First-principles data

formula; symmetry; system; functional; remark; self-trapping energy [eV]
BaGe2As2; P42mc; self-trapped hole (STH); r2SCAN+rVV10; no self-trapped carrier was found; 0.00